DFT results

| Crystal | Symmetry | Method | Result |
|---|---|---|---|
| U2Cu4P5 | I4/mmm | PBEsol+D3(BJ) | unit cell volume 317.3 Å³; number of atoms in the cell 22; volume per atom 14.42 Å³ |
| lutetium orthoaluminate | R-3c, #167 | DFT (PBE) | unit cell volume (hexagonal axes, 30 atoms) 305.5 Å³ |
| Ta-Nb-W-Al compound TaNb2W3Al2 | C2, #5 | DFT (PBEsol) | volume of the unit cell (16 atoms) 257.0 Å³ |
| TlGdSe2 (thallium gadolinium selenide) | R-3m, #166 | r2SCAN meta-GGA | unit cell volume (hexagonal axes, Z = 3) 356.8 Å³ |
| Na3BaIO6 | C2 | r2SCAN meta-GGA | unit cell volume 363.4 Å³; number of atoms in the cell 22; volume per atom 16.52 Å³ |
| TaVS5 (tantalum vanadium sulfide) | I4mm, #107 | PET-MAD-S 1.6 (machine-learned potential) | conventional cell volume (14 atoms) 442.2 Å³; volume per atom 31.59 Å³ |
| AgSbTe2 | R-3m | optB86b-vdW | unit cell volume (hexagonal axes) 335.2 Å³; number of atoms in the cell 12 |
| cubic strontium dichloride | - | r²SCAN0 | volume of the conventional unit cell (Z = 4) 340.0 Å³ |
| iron diantimonide | Pnnm, #58 | PET-OMat-S (machine-learned potential) | volume of the unit cell 122.6 Å³; number of atoms in the cell 6; volume per atom 20.44 Å³ |
| Hf4ZrBN4 | I4/m, #87 | r2SCAN meta-GGA | conventional cell volume 241.4 Å³; number of formula units Z 2 |
| Ga3SbAs2 | I-4m2 | r²SCAN+D3(BJ)-ATM | unit-cell volume (12 atoms) 292.9 Å³; volume per atom 24.41 Å³ |
| NiPtAs2 (nickel platinum arsenide) | P-3m1, #164 | DFT-LDA | unit cell volume (4 atoms) 61.55 Å³ |
| Cu2HfO4 | P21 | r2SCAN meta-GGA | conventional cell volume (Z = 10) 757.4 Å³ |
| CoTiO3 | R-3 | MACE-MPA-0 (machine-learned potential) | cell volume V (hexagonal axes) 319.6 Å³; number of formula units Z 6; volume per atom 10.65 Å³ |
| Ba-Rh-Pd-Sn compound Ba2RhPdSn4 | Amm2, #38 | r2SCAN meta-GGA | volume of the conventional unit cell (16 atoms) 437.0 Å³ |
| MnTcO4 | I41md | r2SCAN meta-GGA | cell volume (24 atoms) 243.1 Å³ |
| Rb4CaP (rubidium calcium phosphide) | P4/nmm, #129 | r2SCAN meta-GGA | unit-cell volume 737.3 Å³; number of formula units Z 2; volume per atom 61.44 Å³ |
| Hg(UO2)2(SeO4)3 | P-1, #2 | r²SCAN+rVV10 | volume of the conventional unit cell 662.2 Å³; number of atoms in the cell 44 |
| GaIn3P2Sb2 | Amm2, #38 | r²SCAN+SOC | conventional cell volume 459.1 Å³; number of formula units Z 2 |
| NbMoB2 (niobium molybdenum boride) | Pmc2_1, #26 | DFT-LDA | unit cell volume (Z = 2) 84.31 Å³; volume per atom 10.54 Å³ |
| CaCdS2 (calcium cadmium sulfide) | R-3m, #166 | r²SCAN+rVV10 | unit-cell volume (hexagonal axes, Z = 3) 256.7 Å³; volume per atom 21.39 Å³ |
| YSc2AlN4 (yttrium scandium aluminum nitride) | P2, #3 | DFT (PBE) | unit-cell volume (Z = 2) 190.7 Å³; volume per atom 11.92 Å³ |
| Zr3TiP2Te4 | Pm | vdW-DF2 | cell volume 273.6 Å³; number of formula units Z 1; volume per atom 27.36 Å³ |
| rocksalt titanium(III) nitride | Fm-3m, #225 | DFT-LDA | unit cell volume (8 atoms) 73.07 Å³ |
| K3Ta2SbO9 | P-3m1, #164 | DFT (PBEsol) | unit cell volume 189.0 Å³; number of atoms in the cell 15 |
| LiAlS2 | R3m | SevenNet-0 (machine-learned potential) | unit cell volume (hexagonal axes) 242.0 Å³; number of atoms in the cell 12 |
| HfWN2 (hafnium tungsten nitride) | P-6m2, #187 | DFT (PBEsol) | volume of the conventional unit cell (Z = 1) 49.46 Å³ |
| Ta2VC3 (tantalum vanadium carbide) | I4/mmm, #139 | PET-OMat-S (machine-learned potential) | unit cell volume 127.7 Å³; number of atoms in the cell 12 |
| Ba-Hg compound BaHg | Pm-3m, #221 | r2SCAN meta-GGA | cell volume V 71.81 Å³; number of formula units Z 1 |
| ordered Ga0.2Al0.8As | R3m, #160 | MACE-MPA-0 (machine-learned potential) | unit cell volume (hexagonal axes) 703.0 Å³; number of atoms in the cell 30 |
| elpasolite cesium sodium indium chloride | - | PET-OMAD-S (machine-learned potential) | unit cell volume (Z = 4) 1159 Å³ |
| Co-Pd-Ag-In compound CoPdAg2In | P3m1, #156 | r2SCAN meta-GGA | cell volume V (Z = 1) 91.13 Å³; volume per atom 18.23 Å³ |